Computed values

In2GaPSb2 in P3m1
functional: r2SCAN
softest optical mode frequency at q = 0 (negative if unstable): 37.43 cm^-1
lattice thermal conductivity (κxx + κyy + κzz)/3 at 300 K: 15.81 W/m-K
κph(300 K) perpendicular to the c axis: 16.55 W/m-K
c-axis κ_lat at 300 K: 14.33 W/m-K
average κL at 300 K (isotopically pure): 15.97 W/m-K